DFT results

## tricalcium tungstate (space group R-3, no. 148), Cl substitutional on O, Wyckoff position 18f (0.03, 0.19, 0.4)
HSE06 results
remark: further charges may be stable
(+/0) charge transition level above the VBM: 4.10 eV
(+/0) charge transition level below the CBM: 0.77 eV

## titanium orthosilicate (space group F-43m, no. 216), Si interstitial
HSE06 results
remark: further charges may be stable
(2+/+) charge transition level above the VBM: 2.13 eV
(2+/+) charge transition level below the CBM: 3.73 eV
(+/0) charge transition level above the VBM: 4.73 eV
(+/0) charge transition level below the CBM: 1.13 eV

## GeS2 (space group I-42d), As on Ge's site
HSE06 results
(+/0) charge transition level above the VBM: 1.97 eV
(+/0) charge transition level below the CBM: 1.73 eV
(0/-) charge transition level above the VBM: 2.02 eV
(0/-) charge transition level below the CBM: 1.68 eV

## MgCdTe2 (space group P3m1, no. 156), Te antisite on the Cd site
HSE06 results
remark: further charges may be stable
(2+/+) charge transition level above the VBM: 0.28 eV
(2+/+) charge transition level below the CBM: 1.94 eV
(+/0) charge transition level above the VBM: 0.61 eV
(+/0) charge transition level below the CBM: 1.61 eV
(0/2-) charge transition level above the VBM: 1.65 eV
(0/2-) charge transition level below the CBM: 0.57 eV

## sapphire (alumina), interstitial Cu adjacent to a N substitutional on O
HSE06 results
remark: the host may rearrange around N_O–Cu_i(-2)
(0/2-) charge transition level above the VBM: 7.63 eV
(0/2-) charge transition level below the CBM: 0.48 eV

## BaGeF6 (space group R-3m), Y on Ba's site
HSE06 results
(+/-) charge transition level above the VBM: 5.98 eV
(+/-) charge transition level below the CBM: 2.59 eV

## MgSnAsP (space group I212121), P vacancy
DD-RSH-CAM results
(+/0) charge transition level above the VBM: 0.85 eV
(+/0) charge transition level below the CBM: 1.01 eV
(0/-) charge transition level above the VBM: 1.06 eV
(0/-) charge transition level below the CBM: 0.80 eV

## silicon, substitutional Te dopant adjacent to a substitutional Pt dopant
r2SCAN results
(2+/+) charge transition level above the VBM: 0.09 eV
(+/0) charge transition level above the VBM: 0.45 eV

## m-hafnium oxide, Ba substitutional on Hf
PBE0 results
remark: the host may rearrange around Ba_Hf(0)
(0/2-) charge transition level above the VBM: 1.95 eV

## Zn2Sn2As3P (space group C2, no. 5), As vacancy, 2a site at (0, 0.77, 0)
HSE06 results
remark: further charges may be stable
(+/0) charge transition level above the VBM: 0.51 eV
(+/0) charge transition level below the CBM: 0.46 eV
(0/-) charge transition level above the VBM: 0.74 eV
(0/-) charge transition level below the CBM: 0.23 eV

## MgCd2Se2S (space group Cmc21, no. 36), Se vacancy
HSE06 results
(2+/0) charge transition level above the VBM: 1.41 eV
(2+/0) charge transition level below the CBM: 1.06 eV

## amorphous SiN1.333, S substitutional on Si, averaged over sites
HSE06 results
remark: this method failed its lab check in oxides; a learned potential made the glass
(2+/0) charge transition level above the VBM: 0.77 eV
(2+/0) charge transition level below the CBM: 3.44 eV

## Mg2ZnN2 (space group I4/mmm, no. 139), interstitial H
DD-RSH-CAM results
(+/-) charge transition level above the VBM: 1.31 eV
(+/-) charge transition level below the CBM: 0.47 eV

## triclinic magnesium pyroborate, Si substitutional on B, Wyckoff site 2i, x = 0.2, y = 0.68, z = 0.36
DD-RSH-CAM results
(+/-) charge transition level above the VBM: 6.48 eV
(+/-) charge transition level below the CBM: 3.23 eV

## Mg2GeO4 (space group Imma), Li on Mg's site, site 4e at 0 0.25 0.64
r2SCAN with HSE06 band edges results
remark: further charges may be stable
(0/-) charge transition level above the VBM: 1.67 eV
(0/-) charge transition level below the CBM: 3.26 eV

## PdGeO4 (space group C2/m, no. 12), Pd vacancy
r2SCAN+rVV10 with HSE06 band edges results
(-/2-) charge transition level above the VBM: 2.29 eV
(-/2-) charge transition level below the CBM: 0.82 eV

## monoclinic gallium oxide, Zn substitutional on Ga adjacent to a S substitutional on O
r2SCAN results
(3+/+) charge transition level above the VBM: 0.79 eV
(+/-) charge transition level above the VBM: 1.05 eV

## rutile (titanium dioxide), O interstitial
HSE06 results
remark: further charges may be stable
(0/2-) charge transition level above the VBM: 1.94 eV
(0/2-) charge transition level below the CBM: 1.46 eV

## La3GaO6 (space group Cmc21, no. 36), Cr substitutional on Ga
r2SCAN with HSE06 band edges results
(3+/2+) charge transition level above the VBM: 1.27 eV
(3+/2+) charge transition level below the CBM: 4.21 eV
(2+/+) charge transition level above the VBM: 1.87 eV
(2+/+) charge transition level below the CBM: 3.61 eV
(+/0) charge transition level above the VBM: 3.44 eV
(+/0) charge transition level below the CBM: 2.04 eV

## Ir3Si5 (space group P21/c, no. 14), N substitutional on Si, crystallographic site 4e, x/a = 0.45, y/b = 0.22, z/c = 0.31
DD-RSH-CAM results
(-/3-) charge transition level above the VBM: 1.01 eV
(-/3-) charge transition level below the CBM: 0.30 eV

## K2ThSeS2 (space group C2/m, no. 12), Y substitutional on Th
r2SCAN+rVV10 with HSE06 band edges results
(0/-) charge transition level above the VBM: 1.06 eV
(0/-) charge transition level below the CBM: 2.60 eV

## PtOF2 (space group Pca21), F on O's site
HSE06 results
(+/0) charge transition level above the VBM: 1.23 eV
(+/0) charge transition level below the CBM: 1.18 eV

## Ba2LaSbO6 (space group R-3, no. 148), interstitial H
HSE06 results
(+/-) charge transition level above the VBM: 3.98 eV
(+/-) charge transition level below the CBM: 1.87 eV

## thorium oxyselenide (space group P4/nmm, no. 129), N substitutional on O
HSE06 results
(0/-) charge transition level above the VBM: 0.01 eV
(0/-) charge transition level below the CBM: 1.60 eV

## PZT 50/50 (space group R3m, no. 160), interstitial Ni
HSE06 results
remark: further charges may be stable
(+/0) charge transition level above the VBM: 3.79 eV
(+/0) charge transition level below the CBM: 0.10 eV

## amorphous LaAlO3, B on Al's site, mean over sites
HSE06 results
remark: this method failed its lab check; a learned potential made the glass; the carrier often lies away from the defect
(0/-) charge transition level above the VBM: 4.96 eV
(0/-) charge transition level below the CBM: 0.31 eV

## indium nitride, interstitial H
r2SCAN with HSE06 band edges results
(+/0) charge transition level above the VBM: 0.67 eV
(+/0) charge transition level below the CBM: 0.00 eV

## CaBi2O4 (space group C2/c, no. 15), O interstitial
r2SCAN with HSE06 band edges results
(2+/0) charge transition level above the VBM: 1.32 eV
(2+/0) charge transition level below the CBM: 2.35 eV
(-/2-) charge transition level above the VBM: 1.84 eV
(-/2-) charge transition level below the CBM: 1.83 eV

## Tb3WO6(BO3) (space group P63, no. 173), Si substitutional on B
HSE06 results
remark: further charges may be stable; 4f levels left out
(+/-) charge transition level above the VBM: 4.06 eV
(+/-) charge transition level below the CBM: 0.80 eV

## Na3SmBr6 (space group R-3, no. 148), Br vacancy
DD-RSH-CAM results
remark: 4f levels left out
(+/0) charge transition level above the VBM: 5.75 eV
(+/0) charge transition level below the CBM: 1.67 eV
(0/-) charge transition level above the VBM: 6.31 eV
(0/-) charge transition level below the CBM: 1.12 eV

## K2LiInAs2 (space group Cmce), interstitial H
HSE06 results
(+/-) charge transition level above the VBM: 1.16 eV
(+/-) charge transition level below the CBM: 0.26 eV

## CuScHfS4 (space group Imma, no. 74), Cu antisite on the Sc site
r2SCAN with HSE06 band edges results
remark: further charges may be stable
(-/2-) charge transition level above the VBM: 0.86 eV
(-/2-) charge transition level below the CBM: 0.04 eV